Compound	Symmetry	System	Functional	Remark	Result
(001)-oriented Rh2Cu5 surface	C2/c, #15	10.0 Å thin film	DFT (PBEsol)	-	surface energy per unit area 2.32 J m⁻²
WMoSeS3	P3m1	-	r2SCAN+rVV10 shifted to the HSE06 gap	-	index of refraction at 589 nm for light polarized perpendicular to the c-axis 4.90; n (E ∥ c, λ = 589 nm) 3.18
Sc3BiSb2	Immm, #71	-	r2SCAN+rVV10	-	Bi-site Vzz -3.21 ×10²¹ V/m²; asymmetry parameter η of the Bi EFG tensor 0.20; absolute value of the nuclear quadrupole coupling constant of bismuth 32.8 MHz; frequency of the uppermost Bi NQR line 5.45 MHz; Sb-site Vzz 0.74 ×10²¹ V/m²; asymmetry parameter η of the Sb EFG tensor 0.06
RbPu2Br6	P-31m, #162	-	r2SCAN+rVV10	-	E_f -1.93 eV per atom
MgCd2S3	Cmc21, #36	-	r2SCAN meta-GGA	-	electronic dielectric permittivity εel (r2SCAN meta-GGA) 4.75
I4/mcm V5Si3(100) on Ccce AuSn4(010)	-	-	r2SCAN+rVV10	-	ideal work of separation 2.80 J m⁻²; shortest interatomic distance across the interface 2.48 Å; contact potential difference (CPD) -0.56 eV
TaCuGa	I4/mmm, #139	-	r2SCAN meta-GGA	-	Ta-site Vzz -2.49 ×10²¹ V/m²; asymmetry parameter η of the Ta EFG tensor 0.00; absolute value of the nuclear quadrupole coupling constant of tantalum 191 MHz; frequency of the uppermost Ta NQR line 40.9 MHz; Cu-site Vzz 1.49 ×10²¹ V/m²; asymmetry parameter η of the Cu EFG tensor 0.70
non-crystalline PbO-TeO2 (50 mol% TeO2, balance PbO)	-	-	r2SCAN+rVV10	a learned potential made the glass; this method failed its lab check; its conductivities tend to be low	κAF at 100 K 0.234 W m-1 K-1; κAF at 150 K 0.286 W m-1 K-1; κAF at 200 K 0.321 W m-1 K-1; κAF at 250 K 0.346 W m-1 K-1; κAF at 400 K 0.386 W m-1 K-1; κAF at 500 K 0.398 W m-1 K-1